According to r²SCAN + SOC, Pd9PtCu2 [P4/mmm, tetragonal] has a spin magnetisation of 0.19 T.

According to r²SCAN+rVV10, a dilute F solute on O's site in alpha-SnO [P4/nmm] (remark: with a chemical potential of -2.93 eV for the replaced atom) has an enthalpy of solution from the pure element of -2.92 eV.

At the r²SCAN+rVV10 with HSE06 band edges level, Pnma YAlO3(110) on Fm-3m Be2C(111) shows a VBM of YAlO3 relative to Be2C of -4.97 eV and a CBM of YAlO3 relative to Be2C of 0.473 eV.

At the HSE06 + SOC level, Na2AgSb [Cmcm] shows an intrinsic electron or hole concentration at 600 K of 2.6e+15 per cm³ and an intrinsic electron or hole concentration at 900 K of 1.6e+17 per cm³.

According to r²SCAN+U+rVV10, PbHgMnCl6 [P-31c, trigonal] has a principal component of the electric field gradient at the lead site of 0.58 ×10²¹ V/m², an asymmetry parameter of the electric field gradient at Pb of 0.06 and a principal component of the electric field gradient at the manganese site of -0.027 ×10²¹ V/m².

According to r²SCAN+rVV10, Yb2PI [R-3m, rhombohedral] has a mean Bader charge on ytterbium atoms of 1.43 e, a mean Bader charge on phosphorus atoms of -1.98 e and a mean Bader charge on iodine atoms of -0.87 e.

At the a learned potential level, amorphous Al-Ta-Si-O (cation ratio Al:Ta:Si = 59:27:14) shows a density of 4.344 g/cc, a total atom concentration of 75.718 atoms/nm³ and an average cation coordination number of 4.630.

At the DFT-r2SCAN level, a crystalline AgTi gate electrode on HfSiO4, with 2 O/nm² at the interface (remark: a learned potential made the glass; this method failed its lab check) shows a gate electrode EWF of 4.012 eV.